Calculated properties

compound & symmetry & experiment & method & result \\
\hline
tetragonal Sn$_{12}$LaCa$_{3}$ & P4/mmm & - & DFT (r2SCAN) & G 27.3 GPa; elastic modulus 69.7 GPa; Poisson's ratio (μ) 0.28; ρ 6.51 g/cm³; bulk modulus under hydrostatic loading 51.9 GPa; A^U 0.15 \\
orthorhombic SnPbAgSbTe$_{4}$ & Pmmm & - & DFT (r2SCAN) & G 23 GPa; elastic modulus 61 GPa \\
trigonal Pd$_{2}$NiTe$_{3}$Se$_{3}$ & P31m & - & r2SCAN+rVV10 & G 27 GPa; elastic modulus 73 GPa \\
hexagonal trinickel silicide & P6$_{3}$/mmc & Ni3Si (Pm-3m): Young's modulus 139.3 GPa & DFT (r2SCAN) & G 79 GPa; elastic modulus 213 GPa \\
Pr2CuSn4 & Pnma & - & DFT (PBEsol) & G 37 GPa; elastic modulus 95 GPa \\
trigonal ZrY$_{4}$Si$_{3}$ & P$\bar{3}$1m & - & DFT (r2SCAN) & G 56 GPa; elastic modulus 136 GPa \\
hexagonal Ir$_{6}$CaSi$_{4}$ & P$\bar{6}$m2 & - & DFT (r2SCAN) & G 111 GPa; elastic modulus 291 GPa; Poisson's ratio (μ) 0.30; ρ 13.4 g/cm³; bulk modulus under hydrostatic loading 247 GPa; A^U 0.02 \\
tetragonal ZnHfCa & P4/nmm & - & DFT (r2SCAN) & G 26.5 GPa; elastic modulus 68.2 GPa; Poisson's ratio (μ) 0.28; ρ 6.54 g/cm³; bulk modulus under hydrostatic loading 52.8 GPa; A^U 0.38 \\
SrAg4Sb2 & R-3m & - & r2SCAN+rVV10 & G 14 GPa; elastic modulus 38 GPa \\
cubic BiAgPd$_{2}$ & Fm$\bar{3}$m & - & DFT (r2SCAN) & G 24.2 GPa; elastic modulus 67.9 GPa; Poisson's ratio (μ) 0.41; ρ 12.1 g/cm³; bulk modulus under hydrostatic loading 120 GPa; A^U 4.2 \\
triclinic Tl$_{2}$GeS$_{3}$ & P$\bar{1}$ & - & r2SCAN+rVV10 & G 9 GPa; elastic modulus 24 GPa \\
α-Ce(SO$_{4}$)$_{2}$·4H$_{2}$O & - & Ce(SO4)2(H2O)4 (orthorhombic Pnma, second modification): density 2.952 g/cm³ (single crystal, X-ray density, yellow form, X-ray diffraction) & r2SCAN+rVV10 & G 18.1 GPa; elastic modulus 49.1 GPa; Poisson's ratio (μ) 0.35; ρ 3.00 g/cm³; bulk modulus under hydrostatic loading 45.5 GPa; A^U 4.6 \\
tetragonal SnAu$_{3}$Pd$_{4}$ & I4/mmm & - & DFT (r2SCAN) & G 37.5 GPa; elastic modulus 104 GPa; Poisson's ratio (μ) 0.39; ρ 14.3 g/cm³; bulk modulus under hydrostatic loading 162 GPa; A^U 2.5 \\
tetragonal ordered MgRh$_{2}$Sn$_{0.5}$Ge$_{0.5}$ & P4/mmm & - & DFT (r2SCAN) & G 59.0 GPa; elastic modulus 159 GPa; Poisson's ratio (μ) 0.35; ρ 9.21 g/cm³; bulk modulus under hydrostatic loading 174 GPa; A^U 2.3 \\
trigonal RhLaTeO$_{6}$ & P$\bar{3}$1c & - & r2SCAN+rVV10 & G 53 GPa; elastic modulus 143 GPa \\
hexagonal TaRhBa$_{2}$O$_{6}$ & P6$_{3}$/mmc & - & DFT (r2SCAN) & G 80.5 GPa; elastic modulus 206 GPa; Poisson's ratio (μ) 0.28; ρ 7.90 g/cm³; bulk modulus under hydrostatic loading 156 GPa; A^U 0.01 \\
tetragonal In$_{5}$CuTe$_{8}$ & P$\bar{4}$2m & - & r2SCAN+rVV10 & G 16.1 GPa; elastic modulus 41.3 GPa; Poisson's ratio (μ) 0.28; ρ 5.76 g/cm³; bulk modulus under hydrostatic loading 30.9 GPa; A^U 0.92 \\
monoclinic osmium digermanide & C2/m & density 11.1 g/cm³ (monoclinic, pycnometric) & DFT (r2SCAN) & G 120 GPa; elastic modulus 294 GPa; Poisson's ratio (μ) 0.23; ρ 11.8 g/cm³; bulk modulus under hydrostatic loading 179 GPa; A^U 0.15 \\
MgGa2SnN4 & Pmn21 & - & DFT (r2SCAN) & G 85 GPa; elastic modulus 217 GPa \\
GaCr3Te6 & P3m1 & - & r2SCAN+rVV10 & G 19.4 GPa; elastic modulus 51.1 GPa; Poisson's ratio (μ) 0.32; ρ 6.04 g/cm³; bulk modulus under hydrostatic loading 46.1 GPa; A^U 0.21 \\
rhombohedral ZnPtNiLa & R3m & - & DFT (r2SCAN) & G 32.1 GPa; elastic modulus 86.1 GPa; Poisson's ratio (μ) 0.34; ρ 9.73 g/cm³; bulk modulus under hydrostatic loading 90.7 GPa; A^U 0.46 \\
orthorhombic Rh$_{4}$As$_{3}$ & Pnma & - & DFT (r2SCAN) & G 62 GPa; elastic modulus 167 GPa \\
monoclinic BiLiSi$_{2}$O$_{6}$ & C2/c & - & DFT (r2SCAN) & G 49 GPa; elastic modulus 122 GPa \\
trigonal InZnBiF$_{6}$ & P312 & - & DFT (r2SCAN) & G 3.6 GPa; elastic modulus 10.5 GPa; Poisson's ratio (μ) 0.44; ρ 5.03 g/cm³; bulk modulus under hydrostatic loading 21.8 GPa; A^U 17 \\